DFT results

Task: estimate the r²SCAN result for Cs2SiCl5Br (space group I4mm).
Answer: unit cell volume 556.5 Å³ and number of formula units Z 2

Task: estimate the GGA-PBEsol result for tetragonal Sc₄AsS₃ (space group No. 139).
Answer: cell volume V (Z = 2) 284.4 Å³ and volume per atom 17.77 Å³

Q: What does DFT-LDA give for RhNiAl2 (space group Fm-3m)?
A: The unit cell volume is 196.9 Å³ and the number of formula units Z is 4.

Task: estimate the rev-vdW-DF2 result for orthorhombic CdSnSbBi (space group No. 25).
Answer: conventional cell volume 114.4 Å³ and number of atoms in the cell 4

Q: What does rev-vdW-DF2 give for orthorhombic TaIr (space group No. 62)?
A: The unit cell volume is 129.3 Å³, the number of atoms in the cell is 8 and the volume per atom is 16.17 Å³.

Q: What does GGA-PBE give for tetragonal Ta₄VC₅ (space group No. 139)?
A: The conventional cell volume is 217.6 Å³ and the number of atoms in the cell is 20.

Q: What does r²SCAN give for Mg4Au2O3 (space group P-3m1)?
A: The unit-cell volume (Z = 1) is 109.0 Å³.

Task: estimate the r2SCAN+U+rVV10 result for triclinic Tl₂Ni(H₂P₂O₇)₂·2H₂O (space group No. 2).
Answer: volume of the unit cell (31 atoms) 349.7 Å³

Task: estimate the r2SCAN+U+rVV10 result for triclinic Mn₂TiSi₄O₁₂ (space group No. 2).
Answer: cell volume V (Z = 1) 230.5 Å³

Q: What does r²SCAN give for cubic Co₁₂Pt₃In (space group No. 229)?
A: The cell volume V is 395.5 Å³, the number of atoms in the cell is 32 and the volume per atom is 12.36 Å³.

Task: estimate the GGA-PBEsol result for tetragonal SrLaGe₄ (space group No. 119).
Answer: unit cell volume 287.9 Å³ and number of formula units Z 2

Q: What does GGA-PBEsol give for orthorhombic La₂PdCuSi₄ (space group No. 38)?
A: The cell volume (16 atoms) is 298.8 Å³.

Task: estimate the r2SCAN+rVV10 result for rhombohedral SnSb₂S₂Te₂ (space group No. 160).
Answer: cell volume V (hexagonal axes, 21 atoms) 594.1 Å³

Q: What does r²SCAN give for orthorhombic Ca₃O₂ (space group No. 70)?
A: The volume of the conventional unit cell (Z = 16) is 1446 Å³.

Task: estimate the r²SCAN result for trigonal Au₂Se (space group No. 164).
Answer: unit cell volume (3 atoms) 60.35 Å³

Q: What does r²SCAN give for SrC2-II (space group C2/c)?
A: The conventional cell volume (Z = 4) is 231.7 Å³ and the volume per atom is 19.31 Å³.